Computed values

| crystal | space group | functional | result | experiment |
|---|---|---|---|---|
| Ba2ZrSe2S2 | I4/mmm | r2SCAN and r2SCAN+rVV10 | ion-clamped dielectric constant 6.99; ionic permittivity 24.1; n 2.64; optical anisotropy Δn 0.088; sub-gap reflectivity R 0.204; α<sub>el</sub> 32.2 Å³ per formula unit | - |
| Mg2ZnO3 | Cmc21 | HSE06 | ion-clamped dielectric constant 3.01; n 1.74; optical anisotropy Δn 0.020; sub-gap reflectivity R 0.072; α<sub>el</sub> 6.79 Å³ per formula unit | - |
| Sb<sub>3</sub>AsS<sub>6</sub> | Pmc2<sub>1</sub>, orthorhombic | r2SCAN and r2SCAN+rVV10 | ion-clamped dielectric constant 11.5; ionic permittivity 67.8; n 3.39; optical anisotropy Δn 1.052; sub-gap reflectivity R 0.296; α<sub>el</sub> 44.6 Å³ per formula unit | - |
| MnCrF4 | P21/c | HSE06 | ion-clamped dielectric constant 2.34; n 1.53; optical anisotropy Δn 0.019; sub-gap reflectivity R 0.044; α<sub>el</sub> 5.78 Å³ per formula unit | - |
| Ba3Sc2Ge4O14 | C2 | r2SCAN | ion-clamped dielectric constant 3.39; ionic permittivity 9.12; n 1.84; optical anisotropy Δn 0.038; sub-gap reflectivity R 0.088; α<sub>el</sub> 36.2 Å³ per formula unit | - |
| MnRh<sub>2</sub>S<sub>4</sub> (manganese rhodium sulfide) | Fd-3m, cubic | HSE06 | ion-clamped dielectric constant 9.84; n 3.14; optical anisotropy Δn 0.000; sub-gap reflectivity R 0.267; α<sub>el</sub> 22.4 Å³ per formula unit | - |
| marokite-type Mn<sub>3</sub>O<sub>4</sub> | - | r2SCAN+U and HSE06 | ion-clamped dielectric constant 5.70; ionic permittivity 13.9; n 2.39; optical anisotropy Δn 0.155; sub-gap reflectivity R 0.168; α<sub>el</sub> 10.4 Å³ per formula unit | Mn3O4 (I41/amd): refractive index 2.46; Mn3O4 (hausmannite, I41/amd): size of the birefringence 0.31 (at 589 nm, uniaxial negative) |
| scheelite-type MoPbO<sub>4</sub> | - | B3LYP | ion-clamped dielectric constant 4.39 | - |